DFT results

Formula, Space group, System, Functional, Remark, Result
MgBa3O, Pm-3m, -, r²SCAN+rVV10, -, log moment slope with log volume 0.58
RuTiCoO6, P-31c, -, r²SCAN+U, -, resistivity times mean free path along worst axis 65.8 ×10⁻¹⁶ Ω m²; spin polarisation of current -100 %
RhNiAcO6, P312, -, r²SCAN+U shifted to the HSE06 gap, -, computed onset above band gap 0.11 eV; onset of direct absorption at 10 per μm 1.80 eV; direct absorption at 589 nm 0.33 per μm; efficiency of an ideal solar cell 0.5 μm thick by direct absorption 23.4 %
Y8BTe3Se3, R-3m, -, r²SCAN+rVV10, -, "electrons per atom (filled shells, Y 4d) 2.1; band centre from the Fermi level (filled shells, Y 4d) -2.85 eV; electrons per atom (filled shells, B 2p) 2.7; band centre from the Fermi level (filled shells, B 2p) -1.54 eV; electrons per atom (filled shells, Te 5s) 1.6; band centre from the Fermi level (filled shells, Te 5s) -12.52 eV"
ordered LiBr0.5I0.5, P4/mmm, -, r²SCAN0, -, computed smallest direct gap 6.677 eV
ordered K0.5Na0.5AlTe2(110), P4/mcc, -, r²SCAN+rVV10, -, surface energy 0.27 J/m²
Ta4N3, I4/mmm, uniaxial [001] strain of +1.6%, PET-OMat-S (machine-learned potential), -, volume 12.1 Å³ per atom
polar orthorhombic hafnium oxide, Pca21, Sc_{Hf}–V_{O} center, r²SCAN, -, metastable transition level above valence band (-1/-2) 4.70 eV; metastable transition level above valence band (-2/-3) 4.74 eV
MnTiTeO6, P-31c, -, r²SCAN+U, -, energy above hull 30 meV/atom; density 5.15 g/cm³; formation energy with spin-orbit coupling -2.092 eV/atom
ordered Cd0.5Hg0.5S0.5Se0.5, Ima2, (001) in-plane biaxial strain of +3%, B3LYP, -, computed smallest direct gap 1.007 eV
K2As3, Fmmm, -, r²SCAN+rVV10, -, elastic constant (C11) 24.3 GPa; elastic constant (C12) 15.7 GPa; elastic constant (C13) 8.0 GPa; elastic constant (C22) 41.0 GPa; elastic constant (C23) 11.8 GPa; elastic constant (C33) 31.1 GPa
ZrUSrS6, P-31c, -, r²SCAN+rVV10, -, field gradient Vzz (Zr) -2.39 ×10²¹ V/m²; field gradient's asymmetry (Zr) 0.00; quadrupole coupling size (Zr) 10.2 MHz; highest NQR line (Zr) 3.05 MHz; field gradient Vzz (S) 1.39 ×10²¹ V/m²; field gradient's asymmetry (S) 0.64
PtCa2Si2, Immm, -, r²SCAN, -, energy of formation -0.84 eV per atom
Cu9ZrHf2, R-3m, -, r²SCAN, -, nearest neighbours (Cu–Cu) 2.44 Å; nearest neighbours (Hf–Cu) 2.79 Å; nearest neighbours (Zr–Cu) 2.84 Å
strontium nitride fluoride, Fd-3m, -, HSE, doubtful, hole mass (harmonic mean over directions) 5.043 m_e
RuGa2CsO6, Cmcm, -, HSE, -, computed least direct gap 2.47 eV